r2SCAN run on monoclinic Ba₂MnB₂O₆ [No. 12], FM state finished: highest spin moment of any atom = 4.555 μ_B
r2SCAN run on PtIr2TeSe5 [Pnma] finished: formation enthalpy = -0.40 eV/atom
LDA run on YNaSn2S4 [P2/m] finished: calculated E_gap = 0.55 eV
r2SCAN run on tetragonal CoGa₅ intermetallic [No. 140], (101) facet, top layer Ga, then Co and, on the other side, top layer 3 Ga, then Ga finished: surface energy γ̄ (mean of top and bottom surfaces) = 1.13 J/m², half the trace of the mean surface stress tensor (tensile positive) = 0.6 N/m
MS-B86bl run on cubic MgY intermetallic [No. 221], lattice fixed to that of MgLa finished: calculated E_gap = 0.00 eV
r2SCAN+rVV10 run on tetragonal LaPuO₂I₂ [No. 99] finished: electron effective mass for density of states calculations = 9.1 m_0, Nc at 300 K = 6.9e+20 per cm³, energy distance to the next-lowest conduction band with the same spin orientation = 0.03 eV, hole effective mass mh* = 48 m_0, hole DOS effective mass = 21 m_0, valence band effective density of states Nv at 300 K = 2.3e+21 per cm³
r2SCAN+U run on HoCoB5O10 [P21/c] finished: incompressibility = 165 GPa
r2SCAN run on HfNi2Si2 [I4/mmm] finished: average linear coefficient of thermal expansion (CTE) at 1000 K = 10.1 ppm/°C, average linear coefficient of thermal expansion (CTE) at 1300 K = 10.2 ppm/°C
r2SCAN run on tetragonal rubidium lanthanum rhenium nitride Rb₂LaReN₄ [No. 82] (remark: has imaginary modes; without LO-TO splitting) finished: highest phonon wavenumber at q = 0 (without LO–TO splitting) = 972 cm-1
HSE06+D3(BJ) run on monoclinic C₆N₄ (ethenetetracarbonitrile) [No. 14] finished: calculated minimum vertical band gap = 3.031 eV
r2SCAN + SOC run on hexagonal K₃Nb₃O₆(BO₃)₂ [No. 189] finished: valence-band spin splitting Δv = 0.00 meV, conduction-band spin splitting Δc = 0.00 meV
r2SCAN run on monoclinic Ti₈C₃N₄ [No. 12] finished: ratio of the two largest principal plasma energies (smaller/larger) = 0.93, flat-surface solar absorptance = 45 %, daylight transmittance at a film thickness of 10 nm = 34 %, localised surface plasmon Q factor (−ε1/ε2) for 633 nm light = 0.15, reflectance (633 nm) = 54 %, 633 nm reflectivity contrast between light polarizations = 7 points
r2SCAN run on rhombohedral silver tin phosphide Ag₄SnP₁₀ [No. 160], temperature: 600 K finished: size of cubic forces relative to harmonic forces in per cent for classical thermal motion = 24, four-phonon scattering as a percentage of all scattering of heat-carrying phonons = 21, percent of lattice heat conduction due to interband phonon tunneling = 15
r2SCAN+rVV10 run on monoclinic Sb₂Se₃ (diantimony triselenide) [No. 14] finished: 11 component of the elastic stiffness tensor in Voigt notation = 25.1 GPa, 12 component of the elastic stiffness tensor in Voigt notation = 5.2 GPa, 13 component of the elastic stiffness tensor in Voigt notation = 16.1 GPa, 22 component of the elastic stiffness tensor in Voigt notation = 33.3 GPa, 23 component of the elastic stiffness tensor in Voigt notation = 11.9 GPa, 33 component of the elastic stiffness tensor in Voigt notation = 79.1 GPa
r2SCAN+rVV10 run on triclinic C₈H₈N₆O₃ [No. 2] finished: Bader volume averaged over C sites = 8.4 Å³, Bader volume averaged over H sites = 4.8 Å³, Bader volume averaged over O sites = 15.9 Å³, Bader volume averaged over N sites = 12.6 Å³
r2SCAN run on Ag4SnF10 [I4/m] finished: DOS at EF with SOC = 0.39 per eV per atom
r2SCAN run on TaIrGa [P-62m] finished: ωp = 3.2 eV, RMS Fermi speed = 0.42 ×10⁶ m/s, electron–phonon coupling-weighted log-average phonon energy ħω_log = 15 meV, ħω̄_2 = 16 meV, λ⟨ω²⟩ = 130 meV², phonon energy at which the cumulative electron-phonon coupling λ(ω) reaches half its total = 14 meV
r2SCAN run on Pt4AuP [C2/c] finished: n(Pt 5d) per atom summed over filled states = 9.0, centroid of the occupied Pt 5d PDOS (EF = 0) = -3.29 eV, n(Au 5d) per atom summed over filled states = 9.7, centroid of the occupied Au 5d PDOS (EF = 0) = -4.02 eV, n(P 3p) per atom summed over filled states = 3.3, centroid of the occupied P 3p PDOS (EF = 0) = -6.27 eV
HSE06 run on Na2Pd3Se4 [Fmmm] finished: frequency of the lowest Γ-point optical mode (negative values denote imaginary frequencies) = -45.27 cm-1
r2SCAN shifted to the HSE06 gap run on orthorhombic lanthanum gadolinium sulfide LaGdS₃ [No. 62] finished: n(0) = 2.62, ε_inf = 6.87, refractive index n (λ = 589 nm) = 2.85, long-wavelength birefringence = 0.039, optical birefringence at 589 nm = 0.049, direct optical absorption onset E_onset at 1 μm⁻¹ = 2.42 eV
r2SCAN run on TiFe4Ga [F-43m] finished: interband ε2 at 0.5 eV = 79, interband ε2 at 0.75 eV = 59, interband ε2 at 1 eV = 53, interband ε2 at 1.25 eV = 37, interband ε2 at 1.5 eV = 34, interband ε2 at 2 eV = 29
r2SCAN+rVV10 run on orthorhombic CdGa₄As₂Se₄ [No. 21] finished: formation enthalpy = -0.61 eV/atom
r2SCAN run on trigonal Sn₅Ge₂Si₅ [No. 156] finished: cell parameter a = 4.194 Å, lattice parameter c = 20.83 Å
PBEsol run on tetragonal Nb₃Ru₄Cu intermetallic [No. 139] finished: incompressibility = 252 GPa
r2SCAN run on tetragonal NiRh₂Ir intermetallic [No. 99] finished: L* = 91, CIELAB a* (+ red, − green) = 0.00, CIE 1976 b* coordinate = 3, chroma (C*ab) = 3
r2SCAN + SOC run on ZrGeTe [P4/nmm] (remark: The undoped crystal's own electrons and holes change the coefficient by 10 μV/K or more up to 10²¹ per cm³ at 300 K, up to 10²¹ at 600 K and up to 10²¹ at 900 K, and the second set's often at heavier doping and lower temperature too. Those values, of which some even have their sign reversed, hang on the overlap, and on giving electrons and holes the same relaxation time. r2SCAN can close a real gap. HSE06 gives these bands no gap) finished: number density of carriers of each sign without doping at 300 K = 7.5e+20 per cm³, number density of carriers of each sign without doping at 600 K = 7.9e+20 per cm³, number density of carriers of each sign without doping at 900 K = 8.6e+20 per cm³
r2SCAN+rVV10 run on monoclinic Mo₃S₃SeTe₂ [No. 8], 2D slab, 1-layer (remark: doubtful) finished: me* = 0.68 m_0
r2SCAN run on tetragonal PuIn intermetallic [No. 123] finished: mean net atomic charge of Pu from Bader analysis = 0.71 e, mean net atomic charge of In from Bader analysis = -0.71 e
r2SCAN with HSE06 band edges run on tetragonal mercury zinc sulfide HgZnS₂ [No. 115], S on the Zn site finished: zero-phonon energy for electron capture at a centre of charge +1 = 0.90 eV, reorganisation energy λ for electron capture by a centre of charge +1 = 0.40 eV, average vibrational quantum for electron capture by a centre of charge +1 = 22 meV, classical barrier height Eb for radiationless electron capture at defect charge +1 = 0.15 eV, emission peak energy for radiative electron capture in charge state +1 = 0.50 eV, FWHM at 300 K of the luminescence from electron capture by a centre of charge +1 = 0.35 eV
r2SCAN run on Na2SnF6 [P42/mnm] finished: square root of the per-axis mean-square displacement (MSD) of Na at 0 K = 0.066 Å, square root of the per-axis mean-square displacement (MSD) of Sn at 0 K = 0.037 Å, square root of the per-axis mean-square displacement (MSD) of F at 0 K = 0.070 Å
r2SCAN run on tetragonal Os₄Pt₅ intermetallic [No. 139] finished: C33 = 521.2 GPa, C44 = 178.1 GPa, VRH Poisson's ratio = 0.294, longitudinal acoustic velocity (polycrystalline average) = 4.923 km s⁻¹, S-wave velocity of the polycrystalline material = 2.659 km s⁻¹, Debye characteristic temperature from elastic data = 360.4 K
r2SCAN run on hexagonal praseodymium nickel phosphide Pr₂Ni₁₂P₇ [No. 174] finished: hyperbolic window width = 0.00 eV, average interband ε₂ between 800 and 2500 nm = 44